DFT results

crystal & theory & E$_g$ (DMFT, paramagnetic) [eV] & mass enhancement m*/m from DFT+DMFT & Sommerfeld coefficient γ per formula unit from DMFT [mJ/(mol K²)] & largest equal-time local moment ⟨m_z²⟩^(1/2) from dynamical mean-field theory (DMFT) [μB] & largest PM-state long-lived site magnetic moment along one axis calculated with DMFT [μB] \\
\hline
1T-VS$_2$ & PBEsol+DMFT at 600 K with a fixed double counting, paramagnetic & 0.0 & 1.50 & 10.5 & 1.85 & 0.50 \\